Computed values

a hydrogen-like model (on r2SCAN's band mass) gives a gallium-on-mercury antisite defect in rhombohedral Ga4HgAs4S (space group R3m) (remark: a hydrogen-like estimate) a donor level below the CBM (DD-RSH-CAM) of 0.00 eV and a deepest defect level from the nearest band edge (DD-RSH-CAM) of 0.00 eV.

the study of a defect in DD-RSH-CAM (with r2SCAN's lattice and size correction) predicts that boron incorporated on the germanium sublattice in orthorhombic GaBe2Ge2N5 (space group Cmc21) has a donor level below the CBM (DD-RSH-CAM) of 4.07 eV, an E_A − E_VBM of the defect (DD-RSH-CAM) of 0.67 eV and a deepest defect level from the nearest band edge (DD-RSH-CAM) of 0.67 eV.